Computed values

Calculations on YTiAu6 [Pmm2] with r²SCAN yield a magnetic moment of 0.00 μ_B/atom.

Calculations on RuSnSrNaO<sub>6</sub> [P2<sub>1</sub>, No. 4] with HSE yield an average volume per atom of 12.1 Å^3/atom.

Calculations on Pt<sub>8</sub>Ge [I4/mmm, No. 139] with r²SCAN yield a magnetic moment of 0.00 μ_B/atom.

Calculations on Bi<sub>2</sub>NdNa<sub>3</sub>S<sub>6</sub> [C2/m, No. 12] with r²SCAN yield a d<sub>NN</sub>(Bi–S) of 2.83 Å, a d<sub>NN</sub>(Nd–S) of 2.85 Å and a d<sub>NN</sub>(Na–S) of 2.90 Å.

Calculations on cubic cadmium sulfide [F-43m, No. 216] (+3% uniaxial deformation along [110]) with r²SCAN yield a direction-averaged hole mass m<sub>h</sub> (harmonic mean) of 0.370 m_0, a ΔE vs. the undeformed cell of 3.318 meV atom⁻¹ and a uniaxial stress (tension positive) of 1.399 GPa. In experiments on unstrained CdS (wurtzite, P63mc), the hole mass is 0.8 m_e.

With SOGGA11, we obtain for AlIn<sub>4</sub>PAs<sub>4</sub> [Imm2, No. 44] a bulk modulus of 61 GPa.

With r2SCAN + spin-orbit coupling, we obtain for holes in SnZnSr [P6<sub>3</sub>/mmc, No. 194] (remark: The undoped crystal's own electrons and holes change the coefficient by 10 μV/K or more up to 10²⁰ per cm³ at 300 K, up to 10²⁰ at 600 K and up to 10²⁰ at 900 K, and the second set's often at heavier doping and lower temperature too. Those values, of which some even have their sign reversed, hang on the overlap, and on giving electrons and holes the same relaxation time. r2SCAN can close a real gap. HSE06 gives these bands no gap) a 300 K Seebeck coefficient when doped to 1e+18 carriers per cubic centimeter of -21 uV/K, a 300 K Seebeck coefficient when doped to 1e+19 carriers per cubic centimeter of -20 uV/K, a 300 K Seebeck coefficient when doped to 1e+20 carriers per cubic centimeter of -7 uV/K and a 300 K Seebeck coefficient when doped to 1e+21 carriers per cubic centimeter of 13 uV/K.

With r²SCAN, we obtain for Ca2TaO3 [C2/m] (on the lattice of Ca2VO3) an ω<sub>max</sub>(Γ) of the simulation cell of 482.8 1/cm.